| Formula | Symmetry | Functional | Result |
|---|---|---|---|
| tetragonal Al$_2$MnTi | P4/mmm | r2SCAN | hull distance 25 meV/atom; E$_{coh}$ per atom 4.15 eV atom⁻¹; density of states at the Fermi level 0.66 per eV per atom; Sommerfeld constant without mass enhancement 6.20 mJ/(mol K²); density ρ 4.36 g cm⁻³ |
| orthorhombic AuCu$_5$La$_6$ | Immm | r2SCAN | hull distance 57 meV/atom; E$_{coh}$ per atom 4.10 eV atom⁻¹; density of states at the Fermi level 0.75 per eV per atom; Sommerfeld constant without mass enhancement 21.2 mJ/(mol K²); density ρ 7.54 g cm⁻³; formation enthalpy with spin-orbit coupling -0.236 eV atom⁻¹ |
| hexagonal Ta$_3$Sb$_2$S$_6$ | P6$_3$/mcm | r2SCAN | hull distance 22 meV/atom; E$_{coh}$ per atom 5.20 eV atom⁻¹; density of states at the Fermi level 0.32 per eV per atom; Sommerfeld constant without mass enhancement 8.2 mJ/(mol K²); density ρ 6.69 g cm⁻³; formation enthalpy with spin-orbit coupling -0.958 eV atom⁻¹ |
| Mn2Th3N6 | I4/mmm | r2SCAN | hull distance 0.0 meV/atom; E$_{coh}$ per atom 6.30 eV atom⁻¹; density of states at the Fermi level 0.03 per eV per atom; Sommerfeld constant without mass enhancement 0.7 mJ/(mol K²); density ρ 10.21 g cm⁻³; formation enthalpy with spin-orbit coupling -1.480 eV atom⁻¹ |
| monoclinic Os$_3$Rb$_2$O$_5$Cl$_7$ | C2/c | r2SCAN | hull distance 0.0 meV/atom; E$_{coh}$ per atom 4.14 eV atom⁻¹; density of states at the Fermi level 0.10 per eV per atom; Sommerfeld constant without mass enhancement 3.9 mJ/(mol K²); density ρ 4.93 g cm⁻³; formation enthalpy with spin-orbit coupling -1.255 eV atom⁻¹ |
| Sr2IrPdN | P4/mmm | r2SCAN | hull distance 30 meV/atom; E$_{coh}$ per atom 4.57 eV atom⁻¹; density of states at the Fermi level 0.30 per eV per atom; Sommerfeld constant without mass enhancement 3.60 mJ/(mol K²); density ρ 7.45 g cm⁻³; formation enthalpy with spin-orbit coupling -0.633 eV atom⁻¹ |
| tetragonal AgIrBa$_2$C | P4/mmm | r2SCAN | hull distance 34 meV/atom; E$_{coh}$ per atom 4.56 eV atom⁻¹; density of states at the Fermi level 0.49 per eV per atom; Sommerfeld constant without mass enhancement 5.75 mJ/(mol K²); density ρ 7.31 g cm⁻³; formation enthalpy with spin-orbit coupling -0.223 eV atom⁻¹ |
| Sr5Ca3Mn4Fe4O24 | Cm | r2SCAN+U | hull distance 34 meV/atom; density of states at the Fermi level 0.11 per eV per atom; Sommerfeld constant without mass enhancement 10.0 mJ/(mol K²); density ρ 5.22 g cm⁻³ |
| V3CrRu4 | Pmmm | r2SCAN | hull distance 43 meV/atom; E$_{coh}$ per atom 5.56 eV atom⁻¹; density of states at the Fermi level 0.87 per eV per atom; Sommerfeld constant without mass enhancement 16.40 mJ/(mol K²); density ρ 9.41 g cm⁻³ |
| hexagonal NiLa$_2$As$_2$ | P6$_3$/mmc | r2SCAN | hull distance 49 meV/atom; E$_{coh}$ per atom 5.07 eV atom⁻¹; density of states at the Fermi level 0.19 per eV per atom; Sommerfeld constant without mass enhancement 2.25 mJ/(mol K²); density ρ 6.71 g cm⁻³ |
| tetragonal Pd$_{12}$HfMg$_3$ | P4/mmm | r2SCAN | hull distance 10 meV/atom; E$_{coh}$ per atom 4.37 eV atom⁻¹; density of states at the Fermi level 0.82 per eV per atom; Sommerfeld constant without mass enhancement 31.0 mJ/(mol K²); density ρ 10.32 g cm⁻³; formation enthalpy with spin-orbit coupling -0.572 eV atom⁻¹ |
| SrBi2F11 | Ibam | r2SCAN | hull distance 55 meV/atom; E$_{coh}$ per atom 3.68 eV atom⁻¹; density of states at the Fermi level 0.23 per eV per atom; Sommerfeld constant without mass enhancement 7.7 mJ/(mol K²); density ρ 4.99 g cm⁻³; formation enthalpy with spin-orbit coupling -2.450 eV atom⁻¹ |